DFT results

Within DFT-PBE, Mo1 Ni7 (Fm-3m) is found to have a volume of the conventional unit cell (Z = 4) of 366.7 Å³ and a volume per atom of 11.46 Å³.

Within MACE-MPA-0 (machine-learned potential), Mg3Zn2O5 (Immm) is found to have a unit cell volume (20 atoms) of 197.2 Å³ and a volume per atom of 9.859 Å³.

Fe3 Ni2 (C2/m) was studied in EAM (force field), where its volume of the unit cell (10 atoms) equals 111.1 Å³ and its volume per atom equals 11.11 Å³.

Fe3GaSn2 (P6/mmm) was studied in DFT-PBEsol (remark: not the ground state), where its conventional cell volume equals 97.53 Å³ and its number of atoms in the cell equals 6.

Within DFT-r2SCAN, Hf1 O8 Ti2 Zr1 (Cm) is found to have a volume of the conventional unit cell of 318.6 Å³ and a number of formula units Z of 2.

Within Stillinger-Weber (force field), Cd2 S1 Te2 Zn1 (P3m1) is found to have a unit-cell volume of 173.3 Å³ and a number of atoms in the cell of 6.

Within DFT-r2SCAN, Ca3 Ga1 In2 (P-3m1) is found to have a cell volume V (6 atoms) of 161.6 Å³.

Within DFT-r2SCAN, Cd3 S2 Te2 Zn1 (Cmm2) is found to have a volume of the conventional unit cell of 453.8 Å³ and a number of formula units Z of 2.

Al3 Cu1 Pr1 (I4mm) was studied in DFT-r2SCAN, where its conventional cell volume equals 191.0 Å³ and its number of formula units Z equals 2.

Within DFT-PBE, ordered MgSe0.75S0.25 (Pm-3m) is found to have a unit cell volume (8 atoms) of 160.8 Å³ and a volume per atom of 20.10 Å³.

Within PET-OMat-S+D3(BJ) (machine-learned potential), S4 Sn1 Te1 (P1) is found to have a unit cell volume of 562.5 Å³ and a number of atoms in the cell of 24.

Hf3 O9 Pb1 Sr2 (P4/mmm) was studied in MACE-MPA-0 (machine-learned potential), where its cell volume equals 213.8 Å³ and its number of formula units Z equals 1.

Within DFT-r2SCAN, B2 Ni1 Os1 W2 (Pmn21) is found to have a unit cell volume of 133.2 Å³, a number of formula units Z of 2 and a volume per atom of 11.10 Å³.

N3 Re1 V1 (Cmcm) was studied in DFT-r2SCAN, where its conventional cell volume (20 atoms) equals 192.2 Å³.

Within DFT-r2SCAN, Co3 Ni6 Pd1 (P21/m) is found to have a unit cell volume of 221.3 Å³, a number of atoms in the cell of 20 and a volume per atom of 11.06 Å³.

Hg1 S2 Se1 Zn2 (P3m1) was studied in DFT-PBEsol, where its unit-cell volume (Z = 1) equals 133.0 Å³.

Within DFT-r2SCAN, Ag11 B4 Li2 Sc1 (P-3m1) is found to have a volume of the conventional unit cell (Z = 1) of 266.9 Å³.

RhZn (Pm-3m) was studied in DFT-r2SCAN, where its unit-cell volume (2 atoms) equals 26.60 Å³.

Rh1 Sb1 V1 (F-43m) was studied in DFT-r2SCAN, where its volume of the unit cell (12 atoms) equals 221.0 Å³.

DyNiGa (Pnma) was studied in DFT-r2SCAN, where its unit-cell volume equals 211.0 Å³, its number of atoms in the cell equals 12 and its volume per atom equals 17.58 Å³.

Within DFT-r2SCAN, Ag2 Ca1 Hf1 O4 (C2/c) is found to have a volume of the unit cell (Z = 4) of 489.3 Å³.

Within DFT-r2SCAN, Ga3 Rh1 (Pm-3m) is found to have a cell volume (Z = 1) of 58.76 Å³.

Within DFT-r2SCAN, Li1 Ti2 (I4/mmm) is found to have a volume of the conventional unit cell of 110.8 Å³ and a number of atoms in the cell of 6.

cesium tin bromide (I4/mcm) was studied in SevenNet-0+D3(BJ) (machine-learned potential), where its cell volume (20 atoms) equals 769.0 Å³.